formula, symmetry, functional, result
Cs₂TeCl₄I₂, #139, LDA, unit cell volume 597.5 Å³; number of atoms in the cell 18
Li2Pd3Ni3, Pbam, PBE, unit cell volume (Z = 2) 202.6 Å³
CaPdAl2Si, Fmm2, PET-MAD-S 1.6 (machine-learned potential), unit cell volume (Z = 4) 371.2 Å³
SnAu₆Ge, #25, r2SCAN, unit cell volume 147.6 Å³; number of formula units Z 1
PtCo2CuRuAl5, Cm, SevenNet-l3i5 (machine-learned potential), unit cell volume (Z = 2) 282.6 Å³; volume per atom 14.13 Å³
In₄N₃P, #160, GFN1-xTB (tight binding), "unit cell volume (hexagonal axes, 24 atoms) 469.8 Å³"
SnMg₂GeO₆, #12, WC, unit cell volume 205.9 Å³; number of formula units Z 2
AuTi₄Hf₂Sb, #6, r2SCAN, unit cell volume 146.4 Å³; number of atoms in the cell 8; volume per atom 18.29 Å³
Mn₆Na₅O₁₂, #1, PBE+U, unit cell volume 266.1 Å³; number of formula units Z 1
Nb₄TiCN₄, #156, PBEsol, unit cell volume 105.6 Å³; number of formula units Z 1
ZrSiS, #129, PBEsol, unit cell volume 99.42 Å³; number of atoms in the cell 6
delta3-MoN, -, r2SCAN, unit cell volume (Z = 8) 160.7 Å³; volume per atom 10.04 Å³